| Formula | Space group | Functional | Result |
|---|---|---|---|
| Hg3V2O8 | P21/c, No. 14 | r²SCAN+rVV10 | unit-cell volume 783.1 Å³; number of atoms in the cell 52; volume per atom 15.06 Å³ |
| (H3O)Cl3 | Cm, No. 8 | rev-vdW-DF2 | unit cell volume (14 atoms) 228.9 Å³ |
| Na5Li3F8 | I4/mmm | GGA-PBEsol | unit cell volume 350.1 Å³; number of formula units Z 2 |
| Sr3Ag2Br8 | C2/m | r²SCAN+rVV10 | volume of the unit cell (Z = 2) 865.3 Å³ |